Computed values

RS-DDH run on thoreaulite (Ta₂SnO₆) finished: computed smallest direct gap = 3.451 eV
PBEsol run on Al1 C2 Fe6 Sn1 in I4/mmm finished: volume = 10.4 Å³ per atom